First-principles data

Compound  Symmetry  System  Method  Result
Zr3MoSe6Te2  P3m1  pressure: 4.5 GPa  PBEsol+DMFT  largest lasting moment of a d shell in the paramagnet 0.296 μB; largest instantaneous moment of a d shell 1.907 μB; mass enhancement of the quasiparticles 1.107
Ni6PdCo2(001)  C2/m  7.1-Å-thick slab  PBEsol+DMFT  largest lasting moment of a d shell in the paramagnet 1.483 μB; largest instantaneous moment of a d shell 1.817 μB; mass enhancement of the quasiparticles 3.712
L12 Al3Ti  Pm-3m  -0.75% biaxial strain parallel to (001)  PBEsol+DMFT  largest lasting moment of a d shell in the paramagnet 0.162 μB; largest instantaneous moment of a d shell 1.656 μB; mass enhancement of the quasiparticles 1.128
Mn2Cd2SSe3  P1  +2.4% strain along [001], no Poisson relaxation  PBEsol+DMFT  largest lasting moment of a d shell in the paramagnet 4.830 μB; largest instantaneous moment of a d shell 4.848 μB
MgMoN2  R-3m  -  PBEsol+DMFT  largest lasting moment of a d shell in the paramagnet 0.150 μB; largest instantaneous moment of a d shell 1.707 μB; mass enhancement of the quasiparticles 1.145
GaPt2PdSc4  R-3m  -  PBEsol+DMFT  largest lasting moment of a d shell in the paramagnet 0.017 μB; largest instantaneous moment of a d shell 0.738 μB; mass enhancement of the quasiparticles 1.002
Sn2NiCdN4  I-4  (1,1) superlattice  PBEsol+DMFT  largest lasting moment of a d shell in the paramagnet 1.879 μB; largest instantaneous moment of a d shell 1.929 μB
Fe3Sn  Immm  -  PBEsol+DMFT  largest lasting moment of a d shell in the paramagnet 2.410 μB; largest instantaneous moment of a d shell 2.647 μB
Fe3Al  Fm-3m  -2% biaxial strain in the (111) plane  PBEsol+DMFT  largest lasting moment of a d shell in the paramagnet 2.158 μB; largest instantaneous moment of a d shell 2.502 μB
Cr3WTa4N4  Amm2  -  PBEsol+DMFT  largest lasting moment of a d shell in the paramagnet 0.103 μB; largest instantaneous moment of a d shell 1.906 μB
Mo2WO8  P-3m1  -3% biaxial strain parallel to (0001)  PBEsol+DMFT  largest lasting moment of a d shell in the paramagnet 0.082 μB; largest instantaneous moment of a d shell 1.592 μB; mass enhancement of the quasiparticles 1.074
Au2V  Immm  in the TaAu2 lattice  PBEsol+DMFT  largest lasting moment of a d shell in the paramagnet 2.471 μB; largest instantaneous moment of a d shell 2.926 μB